With PET-OMAD-S (machine-learned potential), we obtain for cubic cesium antimonide (Fm-3m) a unit cell volume (Z = 4) of 733.2 Å³ and a volume per atom of 45.82 Å³. Calculations on tetragonal Ca2TiPbO6 (P4/mmm) with PBEsol yield a unit cell volume of 129.6 Å³ and a number of atoms in the cell of 10. Calculations on tetragonal TlInSeBr6 (I-4) with PET-OMat-S (machine-learned potential) yield a unit cell volume (Z = 2) of 603.2 Å³. Calculations on orthorhombic TbFe5P3 (Pnma) with r2SCAN yield a unit cell volume (36 atoms) of 479.9 Å³ and a volume per atom of 13.33 Å³. Calculations on tetragonal PbGe4 (I-4m2) with optB88-vdW yield a unit cell volume of 563.4 Å³ and a number of atoms in the cell of 20. With MACE-MPA-0 (machine-learned potential), we obtain for Ru6CoAl (Pm-3) a unit cell volume (Z = 1) of 110.3 Å³ and a volume per atom of 13.79 Å³. With r2SCAN, we obtain for tetragonal KBr·2H2O (I-42d) a unit cell volume (Z = 4) of 467.2 Å³. With r2SCAN, we obtain for triclinic CuSc23Se24S24 (P1) a unit cell volume (Z = 1) of 1552 Å³. With PBEsol, we obtain for RuFeNi4 (Pmmm) a unit cell volume of 66.27 Å³, a number of formula units Z of 1 and a volume per atom of 11.04 Å³. With SevenNet-l3i5 (machine-learned potential), we obtain for tetragonal Ti6NbMoCo16 (I-42m) a unit cell volume (Z = 2) of 590.5 Å³. Calculations on PtPb (P63/mmc) with r2SCAN yield a unit cell volume of 89.76 Å³, a number of formula units Z of 2 and a volume per atom of 22.44 Å³. With r2SCAN, we obtain for orthorhombic TlGaO2 (Ima2) a unit cell volume of 251.2 Å³ and a number of atoms in the cell of 16. With PET-OMat-S (machine-learned potential), we obtain for rhombohedral CaNiLiGa (R3m) a unit cell volume (hexagonal axes, 12 atoms) of 228.3 Å³. With PBEsol, we obtain for tetragonal EuMg2Ge2 (I4/mmm) a unit cell volume (Z = 2) of 217.7 Å³. With r2SCAN, we obtain for Ca5P8 (C2/m) a unit cell volume (26 atoms) of 585.0 Å³. With r2SCANh, we obtain for orthorhombic Na2MnO2 (Immm) a unit cell volume (Z = 2) of 128.5 Å³. With r2SCAN, we obtain for hexagonal In4B9N13 (P-6m2) a unit cell volume (Z = 3) of 910.3 Å³. Calculations on Ba3GaO4F (I4/mcm) with PBEsol yield a unit cell volume (36 atoms) of 596.8 Å³. Calculations on InAlS2 (I4/mcm) with r2SCAN+rVV10 yield a unit cell volume of 363.5 Å³ and a number of formula units Z of 4. With HSE06, we obtain for Zr3NbCN3 (P4/mmm) a unit cell volume (8 atoms) of 93.65 Å³. With r2SCAN, we obtain for tetragonal TaMo (P4mm) a unit cell volume (6 atoms) of 100.1 Å³. With PBEsol, we obtain for anatase-type SnO2 (I41/amd) a unit cell volume (12 atoms) of 164.9 Å³ and a volume per atom of 13.74 Å³. Calculations on monoclinic Ba2HgAsSb (P21/m) with PET-OMAD-S (machine-learned potential) yield a unit cell volume of 356.4 Å³ and a number of formula units Z of 2. With r2SCAN, we obtain for monoclinic Na2SrMg(PO4)2 (C2/c) a unit cell volume (Z = 4) of 647.4 Å³ and a volume per atom of 11.56 Å³.